Crystal  Symmetry  Theory  Remark  Result
CsCl-type MgY  -  optB86b-vdW  -  cell volume V (Z = 1) 53.56 Å³
Y6PtZn5  Cmmm  r²SCAN  -  conventional cell volume 534.7 Å³; number of atoms in the cell 24
tetragonal C<sub>2</sub>Ga<sub>4</sub>SSe  I-4  r²SCAN  -  volume of the unit cell 262.8 Å³; number of atoms in the cell 16
tetragonal Zr-Ti-Ag compound ZrTiAg  P4/nmm  vdW-DF2  -  unit cell volume (Z = 2) 122.7 Å³
Pb2Ge3  R3m  r²SCAN  -  volume of the conventional unit cell (hexagonal axes) 900.9 Å³; number of formula units Z 6; volume per atom 30.03 Å³
tetragonal iron chloride FeCl<sub>2</sub>  P4<sub>2</sub>/mnm  GGA-PBE  not the ground state  cell volume 126.5 Å³; number of atoms in the cell 6
CsCl-type MgTm  -  PET-OMat-S (machine-learned potential)  -  unit cell volume (Z = 1) 52.60 Å³
trigonal AuPd<sub>2</sub>Se<sub>3</sub>Te<sub>3</sub>  P31m  r2SCAN+rVV10  -  conventional cell volume (Z = 1) 201.0 Å³